HSEsol run on Sr2GeSe4 (Ama2) finished: net magnetic moment = 0.00 μB/formula unit
DFT (r2SCAN) run on WFeP (P21/m) finished: net magnetic moment = 0.07 μB/formula unit
DFT-PBE run on KCuCrSe3 (Cmcm) finished: net magnetic moment = 2.37 μB/formula unit
r2SCAN+rVV10 run on PtPdCo2 (Pmmm) (remark: another spin order may be lower) finished: net magnetic moment = 4.88 μB/formula unit
DFT (r2SCAN) run on C14 TiCr2 (P63/mmc) finished: net magnetic moment = 0.00 μB/formula unit
hybrid DFT (HSE06) run on AlCrO3 (R32) finished: net magnetic moment = 0.00 μB/formula unit
hybrid DFT (HSE06) run on ZnInPS (R3m) finished: net magnetic moment = 0.00 μB/formula unit
DFT (r2SCAN) run on Ca16Sn15AsO48 (P-1) finished: net magnetic moment = 0.00 μB/formula unit
DFT (r2SCAN) run on LaZn2NbN4 (P3_121) finished: net magnetic moment = 0.00 μB/formula unit
DFT (r2SCAN) run on Nb3MoCo2Ni2Si4 (Pm) finished: net magnetic moment = 0.00 μB/formula unit
DFT (r2SCAN) run on GdNi2Sn (Pmma) (remark: the magnetic order is undecided) finished: net magnetic moment = 7.2 μB/formula unit
r2SCAN+rVV10 run on Th3Ni4I (P-6m2) finished: net magnetic moment = 0.00 μB/formula unit
hybrid DFT (HSE06) run on inverse trirutile Cr2WO6 (P42/mnm) finished: net magnetic moment = 0.00 μB/formula unit
r2SCAN+rVV10 run on NbNi3P3 (P2_1/m) finished: net magnetic moment = 0.00 μB/formula unit
DFT (r2SCAN) run on VRh3 (Pm-3m) finished: net magnetic moment = 0.00 μB/formula unit
DFT (r2SCAN) run on ScAlTiO5 (Pnma) finished: net magnetic moment = 0.00 μB/formula unit
DFT (r2SCAN) run on K2PbSi3O9 (P6_3/m) finished: net magnetic moment = 0.00 μB/formula unit
hybrid DFT (HSE06) run on RbBiW2O8 (P-3m1) finished: net magnetic moment = 0.00 μB/formula unit
DFT-PBEsol run on CuCdZnTe3 (P-3m1) finished: net magnetic moment = 0.00 μB/formula unit
DFT-PBEsol run on MgIr2Si (Fm-3m) finished: net magnetic moment = 0.00 μB/formula unit
r2SCAN+rVV10 run on (CH3NH3)2AgRuCl6 (P-1) finished: net magnetic moment = 0.00 μB/formula unit
DFT (r2SCAN) run on RbBa(CO3)F (P-6m2) finished: net magnetic moment = 0.00 μB/formula unit
DFT (r2SCAN) run on ZrIn2 (I4_1/amd) finished: net magnetic moment = 0.00 μB/formula unit
LDA+U run on NiAgB2F8 (P-3m1) (remark: another spin order may be lower) finished: net magnetic moment = 1.46 μB/formula unit
DFT (r2SCAN) run on BeCo2O4 (Fd-3m) finished: net magnetic moment = 0.00 μB/formula unit
DFT (r2SCAN) run on Mo2C (Pbcn) finished: net magnetic moment = 0.00 μB/formula unit
r2SCAN+D4 run on C2N2Se3 (Pnma) finished: net magnetic moment = 0.00 μB/formula unit
r2SCAN+D4 run on Cu2CdGeF8 (Cmmm) finished: net magnetic moment = 0.00 μB/formula unit
DFT-PBEsol run on LiFeAs (P4/nmm) finished: net magnetic moment = 0.30 μB/formula unit
revTPSS run on Cu3Au-type Ni3Mn finished: net magnetic moment = 4.93 μB/formula unit
HSE06+D3 run on Ba2LaBiO6 (R-3) finished: net magnetic moment = 0.00 μB/formula unit
ωB97X run on LaCrO3 (Imma) finished: net magnetic moment = 0.00 μB/formula unit